First-principles data

Calculations on Si on the Ga site (SiGa) in GaAl$_{3}$P$_{4}$ (P$\bar{4}$3m, no. 215) (in the growth that favours it most) with r2SCAN with HSE06 band edges yield a formation energy with Fermi level in mid gap of -0.04 eV. With r2SCAN, we obtain for Sn$_{5}$CdTe$_{6}$ (C2/m, no. 12) a lattice constant a of 7.737 Å, a lattice constant b of 13.41 Å, a lattice constant c of 7.745 Å, a density of 6.448 g/cm³, a mean distance to the nearest neighbour of 3.124 Å and a β of the conventional cell of 109.4 °.